First-principles data

Task: estimate the DFT (r2SCAN) result for Th2Au3Ga (Pmm2).
Answer: saturation magnetization 0.041 T and electron spin polarisation at εF 3 %

Q: What does DFT (r2SCAN) give for HfPd6Ga (P4/mmm)?
A: The abs. cross section per particle volume (small sphere in water, 400–700 nm) is 9.8 μm²/μm³ and the abs. cross section per particle volume (small sphere in water, 700–1350 nm) is 3.4 μm²/μm³.

Q: What does DFT (r2SCAN) give for Ca2MoO5 (C2) (at 300 K)?
A: The 100 × F_cubic/F_harmonic at classical thermal displacements is 15, the 4ph percentage of the scattering rate of heat-carrying modes is 8 and the coherences' conductivity κC as a percentage of total lattice thermal conductivity is 5.

Q: What does DFT (r2SCAN) give for Ca3Ta2O8 (C2/c)?
A: The K0 is 110 GPa.

Q: What does the RPA on formation and cohesion (on r2SCAN's orbitals) give for monoclinic Br1 H3 Li4 O3 (P2_1/m, monoclinic)?
A: The E_coh (RPA) is 3.64 eV atom⁻¹ and the E_f (RPA) is -1.71 eV atom⁻¹.

Task: estimate the DFT (r2SCAN) result for hexagonal Al2 Ca1 P2 (P6_3/mmc, hexagonal).
Answer: root-mean-square displacement of calcium along the c axis at 298 K 0.093 angstrom, square root of the mean-square displacement (MSD) of Ca along an axis normal to c at 298 K 0.087 angstrom, root-mean-square displacement of aluminum along the c axis at 298 K 0.083 angstrom, square root of the mean-square displacement (MSD) of Al along an axis normal to c at 298 K 0.089 angstrom, root-mean-square displacement of phosphorus along the c axis at 298 K 0.089 angstrom and square root of the mean-square displacement (MSD) of P along an axis normal to c at 298 K 0.079 angstrom

Task: estimate the hybrid DFT (HSE06) result for monoclinic Li1 N6 Na3 Np2 (C2/m, monoclinic).
Answer: calculated Eg^dir 2.22 eV, bandgap calculated with spin–orbit coupling (SOC) 1.66 eV and calculated min. direct gap (incl. SOC) 1.73 eV

Task: estimate the DFT (r2SCAN) result for orthorhombic Ge4 La3 Pd2 Ru2 (Immm, orthorhombic).
Answer: interband part of Im ε(ω) at a photon energy of 0.5 eV 47, interband part of Im ε(ω) at a photon energy of 0.75 eV 44, interband part of Im ε(ω) at a photon energy of 1 eV 35, interband part of Im ε(ω) at a photon energy of 1.25 eV 22, interband part of Im ε(ω) at a photon energy of 1.5 eV 13 and interband part of Im ε(ω) at a photon energy of 2 eV 13

Q: What does DFT (r2SCAN) give for orthorhombic Ir4 Sc4 Y3 (Immm, orthorhombic)?
A: The K0 is 109 GPa.

Task: estimate the r2SCAN and r2SCAN+rVV10 result for rhombohedral Ag3 S3 Se1 V1 (R3m, rhombohedral) (remark: signs depend on the cell's orientation).
Answer: linear EO (Pockels) coefficient r33 1.30 pm/V, linear EO (Pockels) coefficient r13 0.27 pm/V, linear EO (Pockels) coefficient r22 -0.25 pm/V and linear EO (Pockels) coefficient r51 0.01 pm/V

Q: What does DFT (r2SCAN) give for Mg4InSn3 (Pmmm)?
A: The 11 component of the elastic stiffness tensor in Voigt notation is 92.1 GPa, the 12 component of the elastic stiffness tensor in Voigt notation is 32.2 GPa, the 13 component of the elastic stiffness tensor in Voigt notation is 31.4 GPa, the 22 component of the elastic stiffness tensor in Voigt notation is 65.5 GPa, the 23 component of the elastic stiffness tensor in Voigt notation is 51.4 GPa and the 33 component of the elastic stiffness tensor in Voigt notation is 62.7 GPa.

Q: What does r2SCAN+rVV10 give for NaLi2BiBr6 (R3)?
A: The energy above the convex hull is 13 meV atom⁻¹, the energy of cohesion is 2.95 eV atom⁻¹, the mass density is 4.40 g/cc and the E_form (SOC) is -1.330 eV atom⁻¹.

Task: estimate the DFT (r2SCAN) result for cubic F3 Fr1 Zn1 (Pm-3m, cubic).
Answer: energy above the convex hull 80 meV atom⁻¹, mass density 7.34 g/cc and E_form (SOC) -2.667 eV atom⁻¹

Q: What does r2SCAN+SOC give for trigonal Al3 Ga2 In1 N6 (P3m1, trigonal)?
A: The formation energy is -1.0 eV atom⁻¹.

Task: estimate the DFT (PBEsol) result for the point defect Nb(U) in C14 Laves phase UNi2 (1 in 12).
Answer: electron spin polarization in an energy window around EF 20.99 %

Task: estimate the DFT (r2SCAN) result for SrLa3SbSe4 (P21/m).
Answer: mass density 5.64 g/cc, energy of cohesion 5.03 eV atom⁻¹ and DOS at the Fermi level 0.026 per eV per atom

Q: What does DFT (r2SCAN) give for tetragonal La1 Mg8 Ni4 (I4/mmm, tetragonal)?
A: The D(EF) is 0.63 per eV per atom.

Task: estimate the DFT (r2SCAN) result for tetragonal Eu4 F10 Rb1 (I4/mmm, tetragonal).
Answer: atomic volume 17 A^3/atom

Q: What does DFT (r2SCAN) give for Sc4V2O9 (P-3c1)?
A: The atomic volume is 11 A^3/atom.

Task: estimate the r2SCAN+rVV10 result for a (10-1)-oriented surface of monoclinic Ag1 Mo6 Te6 (C2/m, monoclinic) (outermost layer Te, subsurface Te and Mo).
Answer: workfunction 5.1 eV

Task: estimate the PBEsol+DMFT at 600 K with a fixed double counting result for B11 TiAg (P4/nmm, tetragonal).
Answer: magnetic-ion character at the poorer band edge in DMFT, set to 0 if gapless or if a wide band determines the gap 0.00 %

Q: What does r2SCAN+rVV10 give for RhTe6I3 (R-3c) (at 300 K)?
A: The median vg (heat carriers, highest-κ direction) is 1.0 km/s and the τ_median of heat carriers along the axis of largest κ is 7.5 ps.

Q: What does DFT (r2SCAN) give for a (10-1)-oriented surface of monoclinic Bi1 Mg1 O5 V1 (P2_1/c, monoclinic) (outermost layer half a layer of O, subsurface half a layer of O, O, BiMg, O, V, 2 O, V, O, BiMg, O, 2 O, 2 O and O)?
A: The E − E_VBM of occupied surface states is 0.14 eV, the unoccupied surface-state position below the conduction band edge is 0.11 eV and the direction-averaged surface stress (tensile positive) is 0.6 N/m.

Q: What does r2SCAN+rVV10 give for ML α-In2Se3 (octahedral In down) in contact with MoSi2(110)?
A: The Wad (unrelaxed) is 1.16 J m⁻², the interfacial separation d_int is 2.51 angstrom and the WF of the contact is 4.16 eV.

Task: estimate the a dielectric-dependent hybrid+SOC result for the junction between KTaxNb1−xO3 (x = 0.25) and PbHfO3 on KTa0.25Nb0.75O3(001) (remark: this method failed a lab check: barrier for electrons).
Answer: conduction band offset Ec(PbHfO3) − Ec(KTa0.25Nb0.75O3) 0.773 eV

Q: What does PET-OMAD-S (machine-learned potential) give for Ba2GaO3Br (P4/nmm) (at 6 GPa)?
A: The atomic volume is 17 A^3/atom.

Q: What does DFT (r2SCAN) give for trigonal F6 Na1 Pb1 Rb1 (P312, trigonal)?
A: The energy above the convex hull is 20 meV atom⁻¹, the energy of cohesion is 3.69 eV atom⁻¹, the mass density is 4.06 g/cc and the E_form (SOC) is -2.555 eV atom⁻¹.

Q: What does DFT (PBEsol) give for monoclinic Cd1 F4 H2 (C2/m, monoclinic) (at 5 GPa)?
A: The atomic volume is 10 A^3/atom.

Q: What does DFT (r2SCAN) give for tetragonal Pd1 Pt1 Sb1 (P4/nmm, tetragonal)?
A: The width of the photon-energy range with hyperbolic dispersion is 0.00 eV and the avg. Im ε_inter for λ from 800 to 2500 nm is 30.

Q: What does DFT (r2SCAN) give for orthorhombic Ag5 Ba1 Ga2 (Immm, orthorhombic)?
A: The formation energy is -0.1 eV atom⁻¹.

Task: estimate the DFT (r2SCAN) result for hexagonal C2 Ge1 In1 Zr4 (P-6m2, hexagonal) (remark: metallic, and in good metals electrons carry most of the heat).
Answer: ratio of bulk modulus to shear modulus 1.51, longitudinal sound velocity vL 6.16 km/s, transverse speed of sound 3.65 km/s, average sound velocity 4.04 km/s, Debye temperature (ΘD) 463 K and minimum lattice thermal conductivity κ_min 1.1 W/(m·K)

Q: What does DFT (r2SCAN) give for amorphous Co73Hf13Mo8B6 (remark: a learned potential made the glass; this method failed its lab check)?
A: The κL(300 K) is 0.68 W/(m·K).